Calculated properties

| Crystal | Space group | Case | Theory | Remark | Energy relative to the P3m1 order with 33% unlike pairs [meV/atom] |
|---|---|---|---|---|---|
| S2 Se2 Te2 Zr3 | P-3m1 | P-3m1 order with 17% unlike pairs | DFT-LDA | doubtful: it includes the strain energy of another functional's geometry | 1.889 |